{"formula": "C2 Co6 Ga1 Mg1", "sg": "Fm3̄m", "case": "uniaxial strain ∥ [111]: -1.5%", "xc": "PBEsol", "calculated bandgap energy [eV]": 0.00}